Calculated properties

* Mn3CoIr2Si6 (C2/m): BEEF-vdW conventional cell volume 281.4 Å³, number of formula units Z 2
* ZrTi7Si8 (Pmmm): MACE-MPA-0 (machine-learned potential) volume of the unit cell 238.6 Å³, number of atoms in the cell 16, volume per atom 14.91 Å³